First-principles data

With r2SCAN, we obtain for the (112) surface of Be2CoFe (space group #139) a specific surface energy of 2.3 J/m^2.

With r2SCAN, we obtain for the (211) surface of Zr2Zn (space group I4/mmm) a specific surface energy of 1.9 J/m^2.

With r2SCAN, we obtain for the (3-2-12) surface of Ca3GeN3 (space group #148) a specific surface energy of 0.9 J/m^2.

Calculations on the (10-10) surface of Pt2Sc3 (space group #164) (7.9 Å film) with PBEsol yield a specific surface energy of 1.8 J/m^2.

With r2SCAN, we obtain for the (0001) surface of LuRb3Ge2O7 (space group #194) (remark: may be polar) a specific surface energy of 1.0 J/m^2.

Calculations on the (10-1) surface of Sc6C4O (space group C2/m) with r2SCAN yield a specific surface energy of 1.4 J/m^2.

Calculations on the (010) surface of SnAg2Pd3 (space group #65) (18.4 Å film) with optB86b-vdW (remark: doubtful: it includes the strain energy of another functional's geometry) yield a specific surface energy of 1.4 J/m^2.

Calculations on the (211) surface of Ta2VRh (space group Fm-3m) with r2SCAN yield a specific surface energy of 2.9 J/m^2.

With r2SCAN, we obtain for the (102) surface of AlPt3Fe2 (space group #123) a specific surface energy of 1.9 J/m^2.

With AM05, we obtain for the (010) surface of BiAgSr (space group #62) (9.9 Å film) (remark: doubtful: it includes the strain energy of another functional's geometry) a specific surface energy of 0.7 J/m^2.

With PBEsol, we obtain for the (112) surface of NbHf2GaO8 (space group #121) a specific surface energy of 1.1 J/m^2.

With r²SCAN+rVV10, we obtain for the (112) surface of MgSi5P2 (space group #115) a specific surface energy of 1.3 J/m^2.

With LDA, we obtain for the (11-20) surface of B2PSb (space group #160) (8.6 Å film) (remark: doubtful: it includes the strain energy of another functional's geometry) a specific surface energy of 1.4 J/m^2.

Calculations on the (10-10) surface of InCoSc3 (space group #194) (11.8 Å film) with PET-OMat-S (machine-learned potential) yield a specific surface energy of 0.8 J/m^2.

With r2SCAN, we obtain for the (001) surface of Mg5Y (space group #11) a specific surface energy of 0.8 J/m^2.

With r2SCAN, we obtain for the (0001) surface of Th8Nd3 (space group #166) a specific surface energy of 0.9 J/m^2.

Calculations on the (011) surface of Rb5Ge2H4 (space group P-1) with r2SCAN yield a specific surface energy of 0.1 J/m^2.

With r²SCAN+rVV10, we obtain for the (101) surface of NiLa2Sb (space group #62) (terminated by Sb over La) a specific surface energy of 1.0 J/m^2.

Calculations on the (001) surface of Ni2Y3B2N3 (space group #139) (no spin) with r2SCAN yield a specific surface energy of 1.2 J/m^2.

With HSE06, we obtain for the (010) surface of SnAg2Sc2S6 (space group #12) (16.7 Å film) (remark: doubtful: it includes the strain energy of another functional's geometry) a specific surface energy of 0.8 J/m^2.

Calculations on the (0001) surface of Mo2WO8 (space group #164) (terminated by O over Mo) with r²SCAN+rVV10 yield a specific surface energy of 0.3 J/m^2.

With r2SCAN, we obtain for the (110) surface of ErWB4 (space group Pbam) a specific surface energy of 2.8 J/m^2.

Calculations on the (100) surface of Ta5Zn (space group Cmmm) with r2SCAN yield a specific surface energy of 2.5 J/m^2.

Calculations on the (201) surface of MoZr5 (space group #12) with r2SCAN yield a specific surface energy of 1.7 J/m^2.